[r2SCAN+rVV10] C8H12BiCu2I5N4 (space group P-1): electron mass (at 4° from c) = 1.9 m_e, electron mass (at 4° from a) = 3.2 m_e
[r2SCAN+U] In2TiO3 (space group Pnma): electron mass (along b) = 0.47 m_e, electron mass (along c) = 0.53 m_e, electron mass (along a) = 0.67 m_e
[r2SCAN] copper oxysulfate (Cu2O(SO4)) (space group Pnnm): electron mass (along a) = 4.1 m_e, electron mass (along b) = 5.2 m_e, electron mass (along c) = 8.5 m_e
[r2SCAN] BaTa2O6 (space group C2/m): electron mass (along b) = 0.59 m_e, electron mass (at 2° from the normal to the bc plane) = 1.7 m_e, electron mass (at 2° from c) = 7.0 m_e
[r2SCAN] Cu3Ti2Ta2O12 (space group C2/m): electron mass (at 2° from the normal to the bc plane) = 1.6 m_e, electron mass (at 2° from c) = 1.9 m_e, electron mass (along b) = 2.0 m_e
[r2SCAN] Ba8ZrTi7O24 (space group I4mm): electron mass (in the ab plane) = 0.50 m_e
[r2SCAN] Eu2GeRuO8 (space group P1): electron mass (at 8° from b) = 23 m_e, electron mass (at 8° from a) = 50 m_e
[r2SCAN+rVV10] Ba3BiN2 (space group Cmcm): electron mass (along a) = 0.29 m_e, electron mass (along b) = 0.88 m_e, electron mass (along c) = 1.2 m_e
[r2SCAN] NaPuO3 (space group Pnma): electron mass (along c) = 2.3 m_e, electron mass (along b) = 2.5 m_e, electron mass (along a) = 3.0 m_e
[r2SCAN] Tl3AgBe2F8 (space group P-3m1): electron mass (in the ab plane) = 0.62 m_e, electron mass (along c) = 0.64 m_e
[r2SCAN+rVV10] Cs3Ge2Br7 (space group I4/mmm): electron mass (in the ab plane) = 0.16 m_e, electron mass (along c) = 14 m_e
[r2SCAN+rVV10] C8H6F8N4O8 (space group P21/c): electron mass (at 4° from [101]) = 2.7 m_e, electron mass (at 18° from [10−1]) = 18 m_e
[r2SCAN+U] Na3Co(AsO4)(CO3) (space group P21): electron mass (at 8° from the normal to the bc plane) = 37 m_e
[r2SCAN+rVV10] C12H4O2S5 (space group P-1): electron mass (at 23° from [011]) = 1.9 m_e, electron mass (at 21° from the normal to the bc plane) = 2.9 m_e, electron mass (at 10° from [11−1]) = 5.4 m_e
[r2SCAN+rVV10] C11H17N5O5 (space group C2): electron mass (along b) = 3.6 m_e, electron mass (normal to the bc plane) = 42 m_e
[r2SCAN+rVV10] HgPuCl6 (space group C2/m): electron mass (at 9° from [10−1]) = 4.5 m_e, electron mass (at 9° from [101]) = 8.3 m_e